Simulation summary

[DFT (r2SCAN)] MnFe2Pt2Ni5 (space group P4/mmm): unit cell volume = 122.8 Å³, number of atoms in the cell = 10
[MACE-MPA-0 (machine-learned potential)] LiMnF3 (space group R-3c, No. 167) (remark: not the ground state): cell volume V (hexagonal axes, 30 atoms) = 380.3 Å³, volume per atom = 12.68 Å³
[DFT (r2SCAN)] La3PuO8 (space group Cmcm, No. 63): unit cell volume (Z = 4) = 711.8 Å³
[DFT (r2SCAN)] NiSi3 (space group R-3m, No. 166): volume of the conventional unit cell (hexagonal axes) = 2147 Å³, number of formula units Z = 36
[r2SCAN+rVV10] Rb3Au3Sb2 (space group R-3m, No. 166): unit cell volume (hexagonal axes, 24 atoms) = 774.0 Å³, volume per atom = 32.25 Å³
[r2SCAN+rVV10] MgF2 (space group P-3m1, No. 164): unit cell volume = 34.83 Å³, number of formula units Z = 1, volume per atom = 11.61 Å³
[DFT (r2SCAN)] LiBa2LaPb2 (space group P-4m2, No. 115): unit cell volume (6 atoms) = 226.6 Å³
[r2SCAN+U] K5Co2F12 (space group C2/m): unit cell volume (38 atoms) = 617.1 Å³, volume per atom = 16.24 Å³
[DFT-PBEsol] antifluorite Na2S: unit cell volume (12 atoms) = 275.1 Å³, volume per atom = 22.92 Å³
[hybrid DFT (HSE06)] NaCd2InTe4 (space group I-42m, No. 121): unit cell volume = 591.4 Å³, number of formula units Z = 2, volume per atom = 36.96 Å³
[DFT-PBEsol] Co3PtSi4 (space group R3, No. 146): cell volume (hexagonal axes) = 277.2 Å³, number of atoms in the cell = 24
[DFT-PBEsol] TiTaNbIr (space group F-43m, No. 216): cell volume = 253.2 Å³, number of atoms in the cell = 16
[DFT (r2SCAN)] Zr4W (space group I4/m, No. 87): volume of the conventional unit cell = 216.3 Å³, number of formula units Z = 2
[DFT (r2SCAN)] Ta3Cu2 (space group Fmmm, No. 69): conventional cell volume (Z = 4) = 312.2 Å³
[PET-OMat-S (machine-learned potential)] CrAg5 (space group Cmmm): cell volume (Z = 2) = 211.1 Å³, volume per atom = 17.59 Å³
[DFT-PBEsol] In2Ga3As5 (space group I-4m2, No. 119): cell volume V = 496.0 Å³, number of formula units Z = 2
[r2SCAN+rVV10] NiAs-type MnTe: unit cell volume = 96.52 Å³, number of formula units Z = 2, volume per atom = 24.13 Å³
[DFT (r2SCAN)] Cs2La2Ti3O10 (space group I4/mmm, No. 139): cell volume V (Z = 2) = 496.4 Å³
[PET-OMat-S (machine-learned potential)] cubic BaSi2: volume of the unit cell (12 atoms) = 310.6 Å³
[PBE+D3(BJ)] CdZnP2S6 (space group C2, No. 5): volume of the unit cell = 408.3 Å³, number of atoms in the cell = 20
[r2SCAN+rVV10] hexagonal BN: unit cell volume = 35.32 Å³, number of formula units Z = 2, volume per atom = 8.830 Å³
[r2SCAN+rVV10] La3P2Se (space group Immm, No. 71): conventional cell volume (Z = 2) = 332.9 Å³
[DFT-PBEsol] Ba2SrTi3O9 (space group Cm): cell volume (Z = 2) = 371.7 Å³, volume per atom = 12.39 Å³
[PET-MAD-S 1.6 (machine-learned potential)] MgSc2Zr (space group P4mm, No. 99): unit-cell volume (Z = 1) = 95.58 Å³
[hybrid DFT (HSE06)] Pb2MgGeSe3S (space group Pmm2, No. 25): volume of the conventional unit cell (8 atoms) = 199.8 Å³
[DFT (r2SCAN)] SrPb2P2 (space group R-3m, No. 166): volume of the unit cell (hexagonal axes) = 437.7 Å³, number of atoms in the cell = 15
[DFT-PBEsol] YAg (space group Cmcm): volume of the conventional unit cell (Z = 4) = 189.6 Å³
[DFT-PBEsol] Y2Co2O3S3 (space group P-4m2, No. 115): unit-cell volume (10 atoms) = 145.5 Å³
[SevenNet-l3i5 (machine-learned potential)] K5AgSe3 (space group P-62m, No. 189): unit-cell volume (9 atoms) = 333.8 Å³
[SevenNet-l3i5 (machine-learned potential)] CuAlSTe (space group Cc): volume of the conventional unit cell = 367.5 Å³, number of formula units Z = 4
[DFT (LDA)] CuSiSbS (space group R3m, No. 160): cell volume V (hexagonal axes, 12 atoms) = 248.6 Å³
[hybrid DFT (HSE06)] Ti2TaGe6 (space group C222): unit-cell volume (18 atoms) = 282.4 Å³